Q: What does r²SCAN+rVV10 with HSE06 band edges give for a film of cubic YN(100) on rhombohedral SrZrN<sub>2</sub>(10-14)?
A: The barrier height for holes going from YN to SrZrN<sub>2</sub> is 0.0607 eV and the barrier height for electrons going from SrZrN<sub>2</sub> to YN is -0.0219 eV.

Q: What does DFT-r2SCAN give for CaNi<sub>4</sub>Si<sub>6</sub> (I-42m, no. 121)?
A: The volume is 14.0 A^3/atom.

Q: What does rSCAN give for TiMnFe<sub>4</sub> (F-43m, no. 216) (remark: doubtful)?
A: The N(E) within ~0.2 eV of E<sub>F</sub> is 0.508 states/eV per atom, the degree of spin polarisation around E<sub>F</sub> is 35.29 % and the maximum local spin moment is 3.629 μ_B.

Q: What does DFT-r2SCAN give for La<sub>2</sub>TaNbN<sub>5</sub> (Cmc2<sub>1</sub>, no. 36)?
A: The modulus of the niobium nuclear quadrupole coupling e²Qq/h is 52.3 MHz and the highest Nb NQR frequency is 8.64 MHz.

Q: What does r²SCAN+rVV10 give for C<sub>6</sub>H<sub>9</sub>ClINO (P2<sub>1</sub>/c, no. 14)?
A: The energy above the ground-state hull is 158 meV per atom, the atomisation energy per atom is 4.38 eV atom⁻¹, the crystallographic density D<sub>x</sub> is 2.12 g cm⁻³ and the formation enthalpy with spin-orbit coupling is -0.289 eV atom⁻¹.

Task: estimate the r²SCAN+rVV10 result for melt-quenched amorphous (Ta<sub>2</sub>O<sub>5</sub>)<sub>0.281</sub>(ZrO<sub>2</sub>)<sub>0.438</sub>(Y<sub>2</sub>O<sub>3</sub>)<sub>0.156</sub>(Sc<sub>2</sub>O<sub>3</sub>)<sub>0.125</sub> (remark: a learned potential made the glass).
Answer: mass density ρ<sub>m</sub> 6.36 g cm⁻³

Q: What does r²SCAN + SOC give for electrons in rock-salt RbH (Fm-3m)?
A: The S at carrier concentration 1e+18 cm⁻³ and T = 300 K is -524 μV K⁻¹, the S at carrier concentration 1e+19 cm⁻³ and T = 300 K is -327 μV K⁻¹, the S at carrier concentration 1e+20 cm⁻³ and T = 300 K is -146 μV K⁻¹ and the S at carrier concentration 1e+21 cm⁻³ and T = 300 K is -39 μV K⁻¹.

Q: What does DFT-HSE06 give for Ti<sub>5</sub>Pd (Cmmm, no. 65) (remark: without LO-TO splitting)?
A: The ω<sub>max</sub>(Γ) is 289 1/cm.

Task: estimate the r²SCAN+rVV10 result for Rb3SF (P4/mbm).
Answer: occupation n_4p per Rb atom 6.0, band center ε_4p − E<sub>VBM</sub> of occupied Rb states -10.92 eV, occupation n_3p per S atom 5.4, band center ε_3p − E<sub>VBM</sub> of occupied S states -0.32 eV, occupation n_2p per F atom 5.9 and band center ε_2p − E<sub>VBM</sub> of occupied F states -4.18 eV

Q: What does DFT-HSE06 give for Ag<sub>2</sub>ZnCdInGa (Pm, no. 6) (2/2 superlattice) (remark: doubtful: the cells may differ in a second way, such as a distortion that only some of them made, so their differences needn't come from the stated change)?
A: The formation enthalpy is 0.01 eV atom⁻¹.

Q: What does DFT-PBEsol give for Ca<sub>8</sub>Bi<sub>3</sub>SbO<sub>2</sub> (Amm2, no. 38)?
A: The formation enthalpy is -1.61 eV atom⁻¹.

Task: estimate the r²SCAN, against HSE06's band edges result for H<sub>i</sub> in LiZnAlAs<sub>2</sub> (P-4m2, no. 115).
Answer: donor level below the CBM 0.81 eV, acceptor level above the VBM 0.78 eV, ionization energy of the deepest defect level, measured from the nearer band edge 0.78 eV and defect formation energy of interstitial hydrogen in the +1 charge state for E<sub>F</sub> at the top of the valence band 1.03 eV

Task: estimate the r²SCAN+D3(BJ)-ATM result for Ta<sub>3</sub>TiO<sub>8</sub> (I-42m, no. 121) (remark: doubtful: it includes the strain energy of another functional's geometry).
Answer: formation enthalpy -2.86 eV atom⁻¹

Q: What does DFT-r2SCAN give for Ru<sub>2</sub>Al<sub>3</sub> (I4/mmm, no. 139)?
A: The calculated E<sub>g</sub> is 0.00 eV.

Q: What does DFT-r2SCAN give for Y3Ge5 on Ge(001)?
A: The γ<sub>int</sub> is 0.635 J m-2.

Task: estimate the DFT-r2SCAN result for Ce<sub>4</sub>AmN<sub>5</sub> (I4/mmm, no. 139).
Answer: reflectivity (450 nm) 33 %, reflectivity (550 nm) 30 %, reflectivity (633 nm) 25 % and reflectivity (650 nm) 24 %